Li2BiSbO6 in R3 by r²SCAN → Fröhlich coupling constant for electrons 1.80, binding energy of the large electron polaron 121.6 meV, Fröhlich α_h 7.03, average energy of the polar LO modes 66 meV, electronic dielectric constant used for the polaron calculation 3.91, static dielectric constant ε_0 in the Fröhlich polaron model 11.8
AgZnF3 in Pm-3m by r²SCAN → Fröhlich coupling constant for electrons 4.89, binding energy of the large electron polaron 158.9 meV, Fröhlich α_h 10.66, average energy of the polar LO modes 30 meV, electronic dielectric constant used for the polaron calculation 2.85